DFT (PBE) predicts that HfTa3O6 (R-3) has an energy of formation of -2.63 eV per atom.
r2SCAN meta-GGA predicts that Rb2HgBeF6 (Fm-3m) has an energy of formation of -2.65 eV per atom.
r²SCAN+D4 predicts that K5Na3S4 (P-43m) (remark: doubtful: it includes the strain energy of another functional's geometry) has an energy of formation of -1.23 eV per atom.
r2SCAN meta-GGA predicts that PbGaSiH (P3m1) (remark: doubtful: it relaxed to a cell whose proportions differ from the given one's by over 8%) has an energy of formation of 0.28 eV per atom.
r2SCAN meta-GGA predicts that WTc2C3 (P-62m) has an energy of formation of -0.03 eV per atom.
r2SCAN meta-GGA gives CaO6 (Fddd) an energy of formation of -0.73 eV per atom.
r2SCAN meta-GGA predicts that Pt6Si (P4/mmm) has an energy of formation of -0.32 eV per atom.
r²SCAN+SOC gives TiTaRu2 (P-6m2) (remark: doubtful: it includes the strain energy of another functional's geometry) an energy of formation of -0.14 eV per atom.
r²SCAN+rVV10 predicts that Gd3CTeBr2 (I4122) has an energy of formation of -1.43 eV per atom.
HSE06 hybrid DFT gives lithium metaarsenate (R3c) (non-spin-polarized) an energy of formation of -1.46 eV per atom.
r2SCAN meta-GGA predicts that GaAlV2O8 (Cm) has an energy of formation of -2.57 eV per atom.
r2SCAN meta-GGA gives tin tetrafluoride (R3m) an energy of formation of -2.57 eV per atom. Measurements on SnF4 (I4/mmm) find a formation enthalpy of -1188 kJ/mol (298.15 K).